First-principles data

MgIn2GeO6 (R3) | PBE+D3 | conventional cell volume (hexagonal axes): 344.1 Å³ | number of atoms in the cell: 30
GaAlNAs (P3m1) | DFT-PBEsol | unit-cell volume (Z = 1): 65.94 Å³
tetragonal ZrSnTe (P4/nmm) | DFT (r2SCAN) | conventional cell volume: 147.3 Å³ | number of atoms in the cell: 6 | volume per atom: 24.55 Å³
orthorhombic LaPt (Cmcm) | r2SCAN+D4 | unit cell volume (8 atoms): 200.4 Å³ | volume per atom: 25.05 Å³
orthorhombic Na$_{2}$PtSe$_{2}$ (Cmc2$_{1}$) | DFT (r2SCAN) | volume of the conventional unit cell (20 atoms): 450.6 Å³
Cr2FeAl (Pmmm) | DFT (r2SCAN) (remark: doubtful: it relaxed to a cell whose proportions differ from the given one's by over 8%) | conventional cell volume (Z = 1): 52.02 Å³ | volume per atom: 13.01 Å³
orthorhombic SrYPd$_{2}$Bi$_{3}$ (Pmm2) | DFT (r2SCAN) | cell volume (14 atoms): 381.2 Å³
AgAlTe2 (I-42d) | DFT-PBEsol | conventional cell volume (Z = 4): 477.0 Å³
Ce2ZrS5 (Pnma) | DFT (r2SCAN) | cell volume V: 695.7 Å³ | number of atoms in the cell: 32 | volume per atom: 21.74 Å³
monoclinic Mo$_{2}$As$_{3}$ (C2/m) | PET-MAD-S 1.6 (machine-learned potential) | cell volume V (Z = 4): 356.0 Å³
monoclinic LiAgCS$_{3}$ (Cc) | DFT-PBEsol | unit cell volume: 429.7 Å³ | number of formula units Z: 4 | volume per atom: 17.91 Å³
Zr4Ti2O3 (C2/m) | hybrid DFT (HSE06) | volume of the unit cell (18 atoms): 263.5 Å³